Task: estimate the r2SCAN meta-GGA result for C1 Na1 O3 in R-3c, No. 167.
Answer: mass density 2.228 g/cm^3, mean nearest-neighbour distance 1.493 Å, unit-cell edge length a 4.986 Å and Na-site bond length averaged over the 6 nearest neighbours 2.372 Å